First-principles data

[HSE06] Br6GeRbSc (P312), (11-20) surface plane, 10.5 Å thick: calculated band gap = 3.79 eV
[PBEsol] Ag2Se3Si (P21/c), uniaxial strain ∥ [010]: -3.6%, transverse dimensions constant: lowest optical phonon at the zone centre (negative if imaginary) = 24.56 cm⁻¹
[r²SCAN] HfNTi (Cmmm), neutral vacant N site (Va_N): change of the net moment by a vacancy = 0.00 μB
[r²SCAN+rVV10] stannite CuGaSe4Zn2, (101) surface plane: surface energy = 0.66 J/m²
[r²SCAN] LaMg8 (I4/mmm): volume = 24.9 Å³ per atom
[r²SCAN+rVV10] Fe5Sn (Cmmm), (111) surface plane: surface energy = 1.96 J/m²
[r²SCAN] NiRhSr (Imma): elastic constant (C44) = 44.3 GPa, elastic constant (C55) = 52.0 GPa, elastic constant (C66) = 36.7 GPa
[r²SCAN+rVV10] BaPt2BiSb (P21/m): interband ε2 (3 eV) = 9.9, interband ε2 (5 eV) = 8.6
[r²SCAN + spin-orbit coupling] ZnIn2Te3S (P1): valence spin splitting = 20 meV, valence spin splitting coefficient α = 0.66 eV Å, conduction spin splitting = 10 meV, conduction spin splitting coefficient α = 0.56 eV Å
[r²SCAN] AlCNbTi (P-3m1): quadrupole coupling size (Nb) = 26.3 MHz, highest NQR line (Nb) = 4.38 MHz, field gradient Vzz (Al) = -4.38 ×10²¹ V/m², field gradient's asymmetry (Al) = 0.00, quadrupole coupling size (Al) = 15.5 MHz, highest NQR line (Al) = 4.66 MHz
[r²SCAN] AlSn2Zr6 (P-62m): nearest neighbours (Zr–Al) = 2.74 Å, nearest neighbours (Zr–Sn) = 2.97 Å
[r²SCAN+U shifted to the HSE06 gap] F2Li2O2V (Cm): calculated onset above band gap = 0.00 eV, onset of direct absorption at 10 per μm = 2.79 eV, direct absorption at 589 nm = 0.00 per μm, efficiency of an ideal solar cell 0.5 μm thick by direct absorption = 7.2 %
[r²SCAN] Al8CoLa2 (P4/mmm): interband ε2 (0.5 eV) = 26, interband ε2 (0.75 eV) = 21, interband ε2 (1 eV) = 29, interband ε2 (1.25 eV) = 29, interband ε2 (1.5 eV) = 32, interband ε2 (2 eV) = 29
[r²SCAN] Pd4Sr3Zn2 (C2/m): interband ε2 (0.5 eV) = 73, interband ε2 (0.75 eV) = 39, interband ε2 (1 eV) = 22, interband ε2 (1.25 eV) = 15, interband ε2 (1.5 eV) = 11, interband ε2 (2 eV) = 8.6
[HSE06] C28H16Cu2FeN12 (P-1): calculated least direct gap = 2.74 eV, calculated band gap with spin-orbit coupling = 2.71 eV
[PBEsol] AsBeNa (P-6m2): elastic constant C13 = 4.29 GPa, elastic constant C33 = 63.55 GPa, elastic constant C44 = 10.41 GPa, Poisson's ratio (Hill average) = 0.240
[r²SCAN] SrAg2BiF8 (P-1): density = 6.10 g/cm³
[r²SCAN] La5PtRu2 (I4/mcm): absorption of a small sphere in water (400 to 700 nm) = 14 μm²/μm³, absorption of a small sphere in water (700 to 1350 nm) = 4.2 μm²/μm³
[r²SCAN] MgGa2N2 (R-3m): net moment = 0.00 μB per atom
[BLYP] γ-BrCu (F-43m): isotropic shear modulus = 12.5 GPa, isotropic Young's modulus = 33.4 GPa, isotropic Poisson's ratio = 0.340, elastic constant C11 = 43.9 GPa, elastic constant C12 = 30.0 GPa, elastic constant C13 = 30.0 GPa [expt.: C11 43.5 GPa, C12 34.9 GPa]
[r²SCAN] ThCr2Si2-type As2Ni2Pr: nearest neighbours (Ni–As) = 2.35 Å, nearest neighbours (Pr–As) = 3.20 Å
[DD-r²SCANH] C16F8I2 (P21/c): calculated band gap = 4.00 eV
[r²SCAN + spin-orbit coupling] CoRh3Zn2 (P4/mmm): magnetic anisotropy constant = 0.19 MJ/m³, magnetic anisotropy energy = 0.093 meV per magnetic atom, magnetic hardness parameter = 0.83, bound on the energy product = 69 kJ/m³, spin magnetisation = 0.59 T
[HSE06 + spin-orbit coupling] TlC6OF5 (P-1), holes (remark: The holes are so heavy that they may hop rather than move in bands, which the calculation assumes): Seebeck coefficient at 900 K (doping 1e+18 per cm³) = 760 μV/K, Seebeck coefficient at 900 K (doping 1e+19 per cm³) = 562 μV/K, Seebeck coefficient at 900 K (doping 1e+20 per cm³) = 363 μV/K, Seebeck coefficient at 900 K (doping 1e+21 per cm³) = 164 μV/K